First-principles data

crystal & symmetry & system & functional & result \\
\hline
Zr3C & Fddd & - & r²SCAN & E_f -0.44 eV atom⁻¹ \\
Ti4B2N & C2/m & - & GGA-PBEsol & theoretical density 4.85 g cm⁻³; decomposition energy ΔE_d (compound minus competing phases) 17 meV atom⁻¹; Fermi-level density of states 0.60 per eV per atom \\
Bi16Mg7PtO48 & Fmmm & - & r2SCANh & theoretical density 8.13 g cm⁻³; decomposition energy ΔE_d (compound minus competing phases) 35 meV atom⁻¹ \\
Ba2ZnB6O12 & P-1 & (001)-oriented surface, outermost layer Zn, subsurface O, from the bulk band edges & r²SCAN & valence band maximum below the vacuum level 6.01 eV \\
Fe2Pd3CuAl6 & P-3m1 & - & r²SCAN & incompressibility 152 GPa \\
FeB2O4 & P-1 & absolute temperature 600 K & r2SCAN+U & a-axis lattice thermal conductivity of a single 100 nm grain 8.7 W/m-K; intragrain lattice thermal conductivity along b for a grain size of 100 nm 4.6 W/m-K; κ_L along c in a single 100 nm grain 4.5 W/m-K \\
Na2(NH3)8P3H3 & P21/m & - & HSE & computed minimum direct band gap 3.40 eV; computed E_g (with SOC) 3.36 eV \\
SrAl2Se2S2 & Cccm & - & r2SCAN+rVV10 & rms displacement of Sr along the a axis at 298 K 0.130 angstrom; rms displacement of Sr along the b axis at 298 K 0.101 angstrom; square root of the c-axis mean-square displacement (MSD) of Sr at 298 K 0.111 angstrom; rms displacement of Al along the a axis at 298 K 0.081 angstrom; rms displacement of Al along the b axis at 298 K 0.107 angstrom; square root of the c-axis mean-square displacement (MSD) of Al at 298 K 0.108 angstrom \\
Ga3SiCN3 & Pm & - & r²SCAN & valence-band separation E_v1 − E_v2 0.08 eV \\
SrCa3N & P21/c & - & r2SCAN+rVV10 & energy above the hull (EAH) 75 meV atom⁻¹; E_coh 3.16 eV atom⁻¹; theoretical density 2.31 g cm⁻³ \\
NiSnO3 & R-3 & - & r2SCAN+U & gravimetric heat capacity at constant volume (298 K) 0.423 J/(g K) \\
LiMgScBr6 & P-31c & - & r2SCAN+rVV10 & energy above the hull (EAH) 23 meV atom⁻¹; E_coh 3.64 eV atom⁻¹; theoretical density 3.91 g cm⁻³ \\